## Sc9MgHf2 (P4/mmm)
r2SCAN results
remark: metallic, and in good metals electrons carry most of the heat
bulk-to-shear modulus ratio: 1.90
longitudinal sound velocity vL: 4.74 km/s
shear-wave speed cs: 2.64 km/s
mean sound speed: 2.94 km/s
θD: 303 K
minimum lattice thermal conductivity: 0.67 W/(m K)

## Cu₄Au₃Al₄ (I4/mmm)
r2SCAN results
remark: metallic, and in good metals electrons carry most of the heat
bulk-to-shear modulus ratio: 3.71
longitudinal sound velocity vL: 4.41 km/s
shear-wave speed cs: 1.96 km/s
mean sound speed: 2.22 km/s
θD: 273 K
minimum lattice thermal conductivity: 0.79 W/(m K)

## Sc4Rh3Cu (P4/mmm)
r2SCAN results
remark: metallic, and in good metals electrons carry most of the heat
bulk-to-shear modulus ratio: 2.26
longitudinal sound velocity vL: 5.53 km/s
shear-wave speed cs: 2.92 km/s
mean sound speed: 3.26 km/s
θD: 380 K
minimum lattice thermal conductivity: 0.97 W/(m K)

## MgV₂Rh₉ (P4/mmm)
r2SCAN results
remark: metallic, and in good metals electrons carry most of the heat
bulk-to-shear modulus ratio: 1.86
longitudinal sound velocity vL: 6.22 km/s
shear-wave speed cs: 3.48 km/s
mean sound speed: 3.87 km/s
θD: 482 K
minimum lattice thermal conductivity: 1.3 W/(m K)

## PrAlH₆ (R3̄m)
r2SCAN results
bulk-to-shear modulus ratio: 1.39
longitudinal sound velocity vL: 6.10 km/s
shear-wave speed cs: 3.69 km/s
mean sound speed: 4.08 km/s
θD: 575 K
minimum lattice thermal conductivity: 1.7 W/(m K)

## Ti₅TaRu₄ (P4/mmm)
r2SCAN results
remark: metallic, and in good metals electrons carry most of the heat
bulk-to-shear modulus ratio: 2.01
longitudinal sound velocity vL: 6.17 km/s
shear-wave speed cs: 3.38 km/s
mean sound speed: 3.76 km/s
θD: 454 K
minimum lattice thermal conductivity: 1.2 W/(m K)

## Ti₃VFe₈ (R3m)
r2SCAN results
remark: metallic, and in good metals electrons carry most of the heat
bulk-to-shear modulus ratio: 1.72
longitudinal sound velocity vL: 6.14 km/s
shear-wave speed cs: 3.51 km/s
mean sound speed: 3.90 km/s
θD: 493 K
minimum lattice thermal conductivity: 1.3 W/(m K)

## Ca2Rh4PtB4 (Fmmm)
r2SCAN results
remark: metallic, and in good metals electrons carry most of the heat
bulk-to-shear modulus ratio: 1.93
longitudinal sound velocity vL: 6.11 km/s
shear-wave speed cs: 3.38 km/s
mean sound speed: 3.77 km/s
θD: 468 K
minimum lattice thermal conductivity: 1.2 W/(m K)

## Hf₂RhGa₃ (P6₃/mmc)
r2SCAN results
remark: metallic, and in good metals electrons carry most of the heat
bulk-to-shear modulus ratio: 2.33
longitudinal sound velocity vL: 4.53 km/s
shear-wave speed cs: 2.36 km/s
mean sound speed: 2.65 km/s
θD: 308 K
minimum lattice thermal conductivity: 0.79 W/(m K)

## NiSc₆Se₅ (C2/m)
r2SCAN results
remark: metallic, and in good metals electrons carry most of the heat
bulk-to-shear modulus ratio: 1.41
longitudinal sound velocity vL: 5.34 km/s
shear-wave speed cs: 3.22 km/s
mean sound speed: 3.56 km/s
θD: 388 K
minimum lattice thermal conductivity: 0.88 W/(m K)

## CrMnSi₂ (P2₁)
r2SCAN results
remark: metallic, and in good metals electrons carry most of the heat
bulk-to-shear modulus ratio: 1.52
longitudinal sound velocity vL: 8.07 km/s
shear-wave speed cs: 4.78 km/s
mean sound speed: 5.29 km/s
θD: 690 K
minimum lattice thermal conductivity: 1.9 W/(m K)

## LiPtF₆ (R3̄)
r2SCAN results
bulk-to-shear modulus ratio: 1.27
longitudinal sound velocity vL: 3.01 km/s
shear-wave speed cs: 1.87 km/s
mean sound speed: 2.06 km/s
θD: 268 K
minimum lattice thermal conductivity: 0.72 W/(m K)